{"compound": "Ba₂Br₂CN₂", "space_group": "C2/m, monoclinic", "method": "r²SCAN+rVV10", "calculated VBM–CBM gap [eV]": 4.26}
{"compound": "CoNiSi₄Ta₂", "space_group": "Pm, monoclinic", "method": "SevenNet-l3i5 (machine-learned potential)", "ΔE_f [eV/atom]": -0.37}
{"compound": "AgLaSeTe", "space_group": "P2₁/c, monoclinic", "method": "r²SCAN+rVV10", "K/G": 2.27, "compressional wave velocity [km/s]": 3.58, "sound velocity v_T (shear mode) [km/s]": 1.89, "average elastic wave velocity v_m [km/s]": 2.11, "θ_Debye [K]": 211, "minimum lattice thermal conductivity [W/mK]": 0.46}
{"compound": "Ag₄InMg₅", "space_group": "P4/mmm, tetragonal", "method": "r²SCAN", "calculated VBM–CBM gap [eV]": 0.00}
{"compound": "I₅ORu₂", "space_group": "Cm, monoclinic", "method": "the learned potential PET-MAD, at its own relaxed structure and not DFT's", "equilibrium volume predicted by a machine-learned interatomic potential [Å³ per atom]": 32.33, "MLFF-predicted E_form after MLFF relaxation [eV/atom]": -0.222, "ΔE_MLIP vs. competing phases (all phases MLIP-relaxed) [meV/atom]": 106}
{"compound": "CdHgMg₂Te₄", "space_group": "Amm2, orthorhombic", "system": "neutral lithium in an interstitial position, 32 atoms per supercell", "method": "HSE06", "calculated largest gap near E_F [eV]": 1.495, "calculated energy gap between occupied and unoccupied states [eV]": 0.000}
{"compound": "O₄Sr₂Zr", "space_group": "Pbam, orthorhombic", "method": "r²SCAN", "shear modulus of elasticity [GPa]": 61.8, "tensile modulus [GPa]": 158, "transverse contraction ratio": 0.28, "mass per unit volume [g cm⁻³]": 5.23, "modulus of hydrostatic compression [GPa]": 119, "Ranganathan–Ostoja-Starzewski anisotropy index": 0.44}
{"compound": "C8H16", "space_group": "P21/c", "method": "HSE06", "calculated direct band gap [eV]": 7.90, "calculated band-gap energy (incl. SOC) [eV]": 7.84}
{"compound": "I₆TiV", "space_group": "P3̄1m, trigonal", "system": "(21̄1̄1) surface plane", "method": "r²SCAN", "γ_surf [J m-2]": 0.13}
{"compound": "Cs₂Po₃Sn", "space_group": "C2/m, monoclinic", "method": "r²SCAN+rVV10", "E_above_hull [meV/atom]": 32, "cohesive energy E_c [eV/atom]": 2.77, "mass per unit volume [g cm⁻³]": 5.84, "formation energy with SOC [eV/atom]": -0.670}
{"compound": "SSeW", "space_group": "P3̄m1, trigonal", "system": "neutral selenium vacancy, Se-rich", "method": "r²SCAN+rVV10", "defect formation energy (no ionic relaxation) [eV]": 3.16, "total moment difference (final − initial) [Bohr magnetons]": 0.0}
{"compound": "TeTl", "space_group": "I4/mcm, tetragonal", "method": "r²SCAN+rVV10", "shear modulus of elasticity [GPa]": 15.2, "tensile modulus [GPa]": 39.6, "transverse contraction ratio": 0.30, "mass per unit volume [g cm⁻³]": 8.46, "modulus of hydrostatic compression [GPa]": 33.0, "Ranganathan–Ostoja-Starzewski anisotropy index": 0.76, "measured": "density = 8.42 g/cm³ (tetragonal)"}
{"compound": "Au₃La₂Sn₆", "space_group": "Cmcm, orthorhombic", "method": "r²SCAN", "La 5d PDOS per atom integrated over occupied states": 2.3, "lanthanum 5d band centre (filled states only, Fermi level at zero) [eV]": -2.45, "La 4f PDOS per atom integrated over occupied states": 0.2, "lanthanum 4f band centre (filled states only, Fermi level at zero) [eV]": -1.70, "Au 5d PDOS per atom integrated over occupied states": 9.6, "gold 5d band centre (filled states only, Fermi level at zero) [eV]": -5.02}
{"compound": "C18H14Cl2N2Pd", "space_group": "C2/c", "method": "r²SCAN+rVV10 shifted to the HSE06 gap", "refractive index in the long-wavelength limit": 1.91, "high-frequency dielectric constant ε_∞": 3.66, "589 nm refractive index": 1.98, "birefringence Δn at long wavelengths": 0.306, "birefringence value (Δn) at λ = 589 nm": 0.345, "reciprocal dispersive power": 17}
{"compound": "F₂OZr", "space_group": "Pnna, orthorhombic", "method": "r²SCAN", "calculated VBM–CBM gap [eV]": 5.23}
{"compound": "tetrataenite (FeNi)", "method": "r²SCAN", "bulk modulus K [GPa]": 196}
{"compound": "InGaZnO4", "space_group": "P2/m", "system": "F on O's site next to Li on Zn's site, an ordered alloy", "method": "HSE06", "net magnetic moment of the defect with charge +2 [Bohr magnetons]": 2, "net magnetic moment of the defect with charge +1 [Bohr magnetons]": 1, "net magnetic moment of the defect with charge 0 [Bohr magnetons]": 0}
{"compound": "Hf₂O₆Th", "space_group": "Pbcn, orthorhombic", "method": "HSE06", "calculated direct band gap [eV]": 6.62, "mass per unit volume [g cm⁻³]": 9.57, "energy relative to the most stable decomposition products [meV/atom]": 35}
{"compound": "Ca3Mg2Al7", "system": "(100) film, about 14 Å thick (on the ordered crystal's own axes), with Sn for the outermost Al", "method": "PBEsol", "remark": "doubtful: a label or description may not fit the structure that was computed", "electronic density of states near the Fermi level (within about 0.2 eV) [states/eV per atom]": 0.436}
{"compound": "BrI₅In₆", "space_group": "C2/m, monoclinic", "method": "r²SCAN+rVV10", "In 5s PDOS per atom integrated over occupied states": 1.9, "mean energy of the filled indium 5s states measured from the valence band edge [eV]": -3.40, "In 5p PDOS per atom integrated over occupied states": 1.0, "I 5p PDOS per atom integrated over occupied states": 5.2, "mean energy of the filled iodine 5p states measured from the valence band edge [eV]": -2.73, "Br 4p PDOS per atom integrated over occupied states": 5.3}
{"compound": "HgP", "space_group": "R3̄m, rhombohedral", "method": "r²SCAN+rVV10 shifted to the HSE06 gap", "calculated excess of the optical onset over the energy gap [eV]": 0.72, "direct optical absorption onset E_onset at 10 μm⁻¹ [eV]": 0.96, "589 nm absorption coefficient due to k-conserving transitions [per μm]": 63, "limiting efficiency of a 0.5-micrometre-thick solar cell based on the direct absorption spectrum [%]": 0.4}
{"compound": "Np₂O₂Te", "space_group": "I4/mmm, tetragonal", "method": "r²SCAN shifted to the HSE06 gap", "calculated excess of the optical onset over the energy gap [eV]": 0.17, "direct optical absorption onset E_onset at 10 μm⁻¹ [eV]": 2.36, "589 nm absorption coefficient due to k-conserving transitions [per μm]": 0.00, "limiting efficiency of a 0.5-micrometre-thick solar cell based on the direct absorption spectrum [%]": 15.7}
{"compound": "Al₂CaIrPt", "space_group": "P4/nmm, tetragonal", "method": "r²SCAN", "hyperbolic window width [eV]": 0.00, "average interband dielectric loss factor ε″ over the 800–2500 nm band": 32}
{"compound": "Se₈TaVZr₂", "space_group": "P1̄, triclinic", "method": "SCAN+rVV10", "magnetic moment per atom [μB per atom]": 0.17}